First-principles data

| Formula | Symmetry | Case | Functional | Calculated photodiode Eg [eV] |
|---|---|---|---|---|
| PbGa2O5 | C2/c | wavelength: 355, thickness: 2000, diameter: 80, bias: 5, gap: HSE06, bands: hse06 | HSE06, with r²SCAN's spin-orbit correction | 2.41 |
| scandium aluminate | P63cm | wavelength: 193, thickness: 2000, diameter: 50, bias: 3, gap: HSE06, bands: semilocal | HSE06, without spin-orbit coupling | 6.35 |